Computed values

Formula, Space group, Method, Result
La6BiSe5 (lanthanum bismuth selenide), C2/m, r2SCAN+rVV10, "resistivity × MFP, worst axis 24.9 ×10⁻¹⁶ Ω m²"
Ba2AgTe, Cmcm, r2SCAN+rVV10, "resistivity × MFP, worst axis 190 ×10⁻¹⁶ Ω m²"
Sc3Hf3TiN8 (scandium hafnium titanium nitride), R-3m, r2SCAN, "resistivity × MFP, worst axis 25.7 ×10⁻¹⁶ Ω m²"
Y2Ni9In, Cmmm, r2SCAN, "resistivity × MFP, worst axis 17.4 ×10⁻¹⁶ Ω m²; spin polarisation of the current 10 %"
Ta2NbAu2, I4/mmm, r2SCAN, "resistivity × MFP, worst axis 18.8 ×10⁻¹⁶ Ω m²"
intermetallic Sc4Co3Ag, P4/mmm, r2SCAN, "resistivity × MFP, worst axis 103 ×10⁻¹⁶ Ω m²"
Ca2PdSi2 (calcium palladium silicide), C2/m, r2SCAN, "resistivity × MFP, worst axis 51.4 ×10⁻¹⁶ Ω m²"
intermetallic Sr2CuAg4Al5, Amm2, r2SCAN, "resistivity × MFP, worst axis 29.9 ×10⁻¹⁶ Ω m²"
intermetallic WRu5, Amm2, r2SCAN, "resistivity × MFP, worst axis 10.7 ×10⁻¹⁶ Ω m²"
intermetallic Pt3AgZn6, P21/m, r2SCAN, "resistivity × MFP, worst axis 19.7 ×10⁻¹⁶ Ω m²"
Sr2ZnGa4Ge3 (strontium zinc gallium germanide), P-4m2, r2SCAN, "resistivity × MFP, worst axis 191 ×10⁻¹⁶ Ω m²"
La3CS2, C2/c, r2SCAN, "resistivity × MFP, worst axis 33.3 ×10⁻¹⁶ Ω m²"
intermetallic YHf2Ir3, P4/mmm, r2SCAN, "resistivity × MFP, worst axis 20.4 ×10⁻¹⁶ Ω m²"
Ca2PdGa3, Fmmm, r2SCAN, "resistivity × MFP, worst axis 18.0 ×10⁻¹⁶ Ω m²"
intermetallic Sc4MgIr2Ga, R-3m, r2SCAN, "resistivity × MFP, worst axis 26.3 ×10⁻¹⁶ Ω m²"
intermetallic BaMgAgBi2, I-4m2, r2SCAN+rVV10, "resistivity × MFP, worst axis 34.1 ×10⁻¹⁶ Ω m²"